stannite Ag2CdGeSe4, F-on-Se substitution, in the growth regime where the defect forms most readily
functional: r2SCAN+rVV10 with HSE06 band edges
remark: further charges may be stable
defect formation energy at the valence band maximum (q = +1): 0.64 eV
defect formation energy at the valence band maximum (q = -1): 2.26 eV
defect formation energy at the valence band maximum (q = -2): 3.69 eV

Ca3TeO6 [P21/c], C on O's site, site 4e at 0.26 0.73 0.43, in the growth that favours it most
functional: r2SCAN with HSE06 band edges
defect formation energy at the valence band maximum (q = +1): 4.29 eV
defect formation energy at the valence band maximum (q = -1): 10.46 eV
defect formation energy at the valence band maximum (q = -2): 14.91 eV